Calculated properties

r2SCAN+U run on Ni3PtO2(BO3)2 (C2/m, No. 12) finished: 11 component of the elastic stiffness tensor in Voigt notation = 311 GPa, 12 component of the elastic stiffness tensor in Voigt notation = 99.4 GPa, 13 component of the elastic stiffness tensor in Voigt notation = 122 GPa, 22 component of the elastic stiffness tensor in Voigt notation = 279 GPa, 23 component of the elastic stiffness tensor in Voigt notation = 122 GPa, 33 component of the elastic stiffness tensor in Voigt notation = 356 GPa
r²SCAN run on CaNiRuSi2 (I-4m2, No. 119) finished: 11 component of the elastic stiffness tensor in Voigt notation = 237 GPa, 12 component of the elastic stiffness tensor in Voigt notation = 94.8 GPa, 13 component of the elastic stiffness tensor in Voigt notation = 71.3 GPa, 33 component of the elastic stiffness tensor in Voigt notation = 180 GPa, 44 component of the elastic stiffness tensor in Voigt notation = 84.3 GPa, 66 component of the elastic stiffness tensor in Voigt notation = 112 GPa
r²SCAN run on Pd2Ag3Au (Cmmm, No. 65) finished: 44 component of the elastic stiffness tensor in Voigt notation = 61.9 GPa, 55 component of the elastic stiffness tensor in Voigt notation = 58.1 GPa, 66 component of the elastic stiffness tensor in Voigt notation = 46.1 GPa
r²SCAN run on DyCo4B (P6/mmm, No. 191) finished: 11 component of the elastic stiffness tensor in Voigt notation = 262 GPa, 12 component of the elastic stiffness tensor in Voigt notation = 118 GPa, 13 component of the elastic stiffness tensor in Voigt notation = 111 GPa, 33 component of the elastic stiffness tensor in Voigt notation = 322 GPa, 44 component of the elastic stiffness tensor in Voigt notation = 76.1 GPa
r²SCAN run on Zr2RhGe2 (P4/mbm, No. 127) finished: 11 component of the elastic stiffness tensor in Voigt notation = 268 GPa, 12 component of the elastic stiffness tensor in Voigt notation = 112 GPa, 13 component of the elastic stiffness tensor in Voigt notation = 114 GPa, 33 component of the elastic stiffness tensor in Voigt notation = 232 GPa, 44 component of the elastic stiffness tensor in Voigt notation = 106 GPa, 66 component of the elastic stiffness tensor in Voigt notation = 106 GPa
r²SCAN run on LaAg2CuF8 (P-1, No. 2) finished: 44 component of the elastic stiffness tensor in Voigt notation = 27.4 GPa, 55 component of the elastic stiffness tensor in Voigt notation = 22.3 GPa, 66 component of the elastic stiffness tensor in Voigt notation = 17.8 GPa, 14 component of the elastic stiffness tensor in Voigt notation = 5.2 GPa, 15 component of the elastic stiffness tensor in Voigt notation = -4.6 GPa, 16 component of the elastic stiffness tensor in Voigt notation = -1.0 GPa
r2SCAN+rVV10 run on La3Se2S (I4/mmm) finished: 11 component of the elastic stiffness tensor in Voigt notation = 126 GPa, 12 component of the elastic stiffness tensor in Voigt notation = 88.8 GPa, 13 component of the elastic stiffness tensor in Voigt notation = 22.4 GPa, 33 component of the elastic stiffness tensor in Voigt notation = 193 GPa, 44 component of the elastic stiffness tensor in Voigt notation = 18.9 GPa, 66 component of the elastic stiffness tensor in Voigt notation = 86.1 GPa
r2SCAN+rVV10 run on C14H20CoN10O8 (P-1, No. 2) finished: 11 component of the elastic stiffness tensor in Voigt notation = 43.4 GPa, 12 component of the elastic stiffness tensor in Voigt notation = 19.0 GPa, 13 component of the elastic stiffness tensor in Voigt notation = 17.3 GPa, 22 component of the elastic stiffness tensor in Voigt notation = 36.5 GPa, 23 component of the elastic stiffness tensor in Voigt notation = 31.9 GPa, 33 component of the elastic stiffness tensor in Voigt notation = 52.4 GPa
r2SCAN+rVV10 run on Cs2KPaS4 (P2/m, No. 10) finished: 46 component of the elastic stiffness tensor in Voigt notation = 4.8 GPa
r²SCAN run on Heusler Fe2CrSi finished: 11 component of the elastic stiffness tensor in Voigt notation = 448 GPa, 12 component of the elastic stiffness tensor in Voigt notation = 163 GPa, 44 component of the elastic stiffness tensor in Voigt notation = 186 GPa
r²SCAN run on MnGa2S4 (I-4) finished: 16 component of the elastic stiffness tensor in Voigt notation = -2.3 GPa
r2SCAN+U+rVV10 run on CoBr2·4H2O (P21/c) finished: 46 component of the elastic stiffness tensor in Voigt notation = -1.9 GPa